Computed values

O6Sr2VW (C2/m, No. 12) by r2SCAN+U → theoretical density 6.82 g/cm3
BaO12Sc2Sr3Ta2 (Pn-3, No. 201) by r2SCAN → theoretical density 6.50 g/cm3, E_hull (compound itself excluded from the hull) 8 meV atom⁻¹, atomisation energy per atom 6.77 eV/atom
Bi2FeMoO7 (Cc, No. 9) by r2SCAN+rVV10 → theoretical density 7.69 g/cm3, E_hull (compound itself excluded from the hull) 87 meV atom⁻¹, atomisation energy per atom 4.92 eV/atom
BaI6Rh (P-1, No. 2), NM calculation by r2SCAN → theoretical density 4.50 g/cm3, atomisation energy per atom 2.80 eV/atom
low tridymite (silica) (Cc, No. 9) by r2SCAN → theoretical density 2.25 g/cm3 [experimental value: SiO2 (amorphous, fused quartz glass): density = 2.2 g/cm³ (293 K)]
BaIn2S2Te2 (Cccm, No. 66) by r2SCAN+rVV10 → theoretical density 4.88 g/cm3, E_hull (compound itself excluded from the hull) 46 meV atom⁻¹, atomisation energy per atom 3.77 eV/atom
FePd2 (Pnma, No. 62) by PBEsol → theoretical density 10.80 g/cm3, E_hull (compound itself excluded from the hull) 20 meV atom⁻¹, electronic density of states at the Fermi level N(E_F) 0.97 per eV per atom
YMo2Si (Cmcm) by r2SCAN → theoretical density 6.59 g/cm3, E_hull (compound itself excluded from the hull) 143 meV atom⁻¹, atomisation energy per atom 5.32 eV/atom, electronic density of states at the Fermi level N(E_F) 0.82 per eV per atom
Au4Bi2Sb3 (P63/mmc) by r2SCAN+D4 → theoretical density 11.67 g/cm3, E_hull (compound itself excluded from the hull) 40 meV atom⁻¹, electronic density of states at the Fermi level N(E_F) 0.44 per eV per atom
Sc4TaN5 (Immm) by r2SCAN → theoretical density 6.47 g/cm3, E_hull (compound itself excluded from the hull) 37 meV atom⁻¹, atomisation energy per atom 6.83 eV/atom, electronic density of states at the Fermi level N(E_F) 0.17 per eV per atom
Al2Ca4MgO14Si3 (P1, No. 1) by r2SCAN → theoretical density 3.00 g/cm3, E_hull (compound itself excluded from the hull) 35 meV atom⁻¹, atomisation energy per atom 6.22 eV/atom [experimental value: Al2Ca4MgO14Si3 (melilite, P-421m): density = 2.95 g/cm³]
Al2S5SrZn (C2/m, No. 12) by r2SCAN → theoretical density 2.83 g/cm3, E_hull (compound itself excluded from the hull) 114 meV atom⁻¹, atomisation energy per atom 4.23 eV/atom
Zr32N31 (Pm-3m), no spin by r2SCAN → theoretical density 7.21 g/cm3, atomisation energy per atom 7.16 eV/atom, electronic density of states at the Fermi level N(E_F) 0.325 per eV per atom
CaHf3Pt3CuSn3Sb (R3m) by r2SCAN → theoretical density 10.94 g/cm3, E_hull (compound itself excluded from the hull) 67 meV atom⁻¹, atomisation energy per atom 5.49 eV/atom
CsCdInF6 (Pnma), no spin by r2SCAN → theoretical density 4.85 g/cm3, atomisation energy per atom 3.84 eV/atom
GaGeO3 (P-31m) by r2SCAN → theoretical density 5.08 g/cm3, E_hull (compound itself excluded from the hull) 44 meV atom⁻¹, atomisation energy per atom 4.87 eV/atom
Fr3NaPt2Sb4 (Amm2) by r2SCAN+rVV10 → theoretical density 6.96 g/cm3
Mg3HgSe4 (Pm-3m) by r2SCAN+rVV10 → theoretical density 5.75 g/cm3, E_hull (compound itself excluded from the hull) 64 meV atom⁻¹, atomisation energy per atom 3.23 eV/atom, electronic density of states at the Fermi level N(E_F) 0.12 per eV per atom
Pb7SnTe8 (Fm-3m) by r2SCAN+rVV10 → theoretical density 7.93 g/cm3, E_hull (compound itself excluded from the hull) 2 meV atom⁻¹, atomisation energy per atom 3.29 eV/atom
KGd4H3Br8 (Pmm2) by r2SCAN → theoretical density 4.76 g/cm3, E_hull (compound itself excluded from the hull) 38 meV atom⁻¹, atomisation energy per atom 3.88 eV/atom
non-crystalline Sb5Se25.4Si18Te51.6 by a learned potential → mass per unit volume 4.553 g/cm3, atom density 28.256 atoms/nm³, average number of nearest neighbors per atom 2.512
non-crystalline Zr0.59Y0.21Ti0.2O1.895 by r2SCAN+rVV10 (remark: a learned potential made the glass) → mass per unit volume 5.21 g/cm3
Ag2CsO8P2Sc (P-3m1, No. 164) by HSE06 → theoretical density 4.954 g/cm3, mean nearest-neighbour (NN) spacing 1.798 angstrom, length of lattice vector a 5.447 angstrom, unit-cell edge length c 7.614 angstrom, avg. NN distance at the Ag site (7 neighbors) 2.764 angstrom
Pd3Cd (P63/mmc) by r2SCAN → theoretical density 11.26 g/cm3, E_hull (compound itself excluded from the hull) 19 meV atom⁻¹, atomisation energy per atom 3.62 eV/atom, electronic density of states at the Fermi level N(E_F) 1.06 per eV per atom
theta-TaN (P-6m2) by r2SCAN → theoretical density 15.03 g/cm3, E_hull (compound itself excluded from the hull) 22 meV atom⁻¹, atomisation energy per atom 7.71 eV/atom, electronic density of states at the Fermi level N(E_F) 0.03 per eV per atom [experimental value: TaN (hexagonal, P-62m): density = 14.36 g/cm³ (theoretical (X-ray) density), cohesive energy = 7.8 eV per atom (atomization enthalpy at 298 K, thermochemical cycle)]
MgO6Sr2Te (C2/m, No. 12) by r2SCAN+rVV10 → theoretical density 5.72 g/cm3, E_hull (compound itself excluded from the hull) -73 meV atom⁻¹, atomisation energy per atom 5.15 eV/atom
non-crystalline Ge19In11Se70 by r2SCAN+rVV10 (remark: a learned potential made the glass) → mass per unit volume 4.56 g/cm3
BeInAlTe4 (I-4) by PBEsol → theoretical density 5.234 g/cm3, mean nearest-neighbour (NN) spacing 2.529 angstrom, length of lattice vector a 6.004 angstrom, unit-cell edge length c 11.64 angstrom, avg. distance from Te to its 3 NNs 2.629 angstrom
Hf2Mo2N (Pmmm, No. 47) by r2SCAN → theoretical density 12.29 g/cm3, E_hull (compound itself excluded from the hull) 60 meV atom⁻¹, atomisation energy per atom 6.57 eV/atom, electronic density of states at the Fermi level N(E_F) 0.49 per eV per atom
amorphous In33Zn29Ga25Sn13 oxide by r2SCAN+rVV10 (remark: a learned potential made the glass) → density (d) 6.177 g/cm3, Young's modulus 107.775 GPa, average cation coordination number 5.012, average nearest-neighbor bond length 2.044 angstrom, formation energy per atom (E_form) -1.780 eV/atom
amorphous Y70Zr19Si11 oxide by r2SCAN+rVV10 (remark: a learned potential made the glass) → density (d) 5.102 g/cm3, Young's modulus 126.262 GPa, average cation coordination number 6.225, average nearest-neighbor bond length 2.234 angstrom, formation energy per atom (E_form) -3.745 eV/atom
CaGe6Mo3Tc3 (P6mm, No. 183) by r2SCAN → theoretical density 8.20 g/cm3, atomisation energy per atom 4.83 eV/atom, electronic density of states at the Fermi level N(E_F) 0.569 per eV per atom